Mn4NbMg (space group F-43m, cubic); r²SCAN; Im ε_inter at ħω = 0.5 eV 67; Im ε_inter at ħω = 0.75 eV 61; Im ε_inter at ħω = 1 eV 60; Im ε_inter at ħω = 1.25 eV 43; Im ε_inter at ħω = 1.5 eV 39; Im ε_inter at ħω = 2 eV 29
TiAl2MgO6 (space group R3, rhombohedral); r²SCAN; elastic modulus c15 4.1 GPa
Al6Ga2Mg (space group C2/m, monoclinic); r²SCAN; bandwidth of hyperbolic dispersion 0.00 eV; mean imaginary dielectric constant ε₂ due to interband transitions at wavelengths of 800 to 2500 nm 87
ScAu2Sn (space group Fm-3m); r²SCAN; first-neighbor distance r(Au–Sn) 2.94 Å; first-neighbor distance r(Sc–Au) 2.94 Å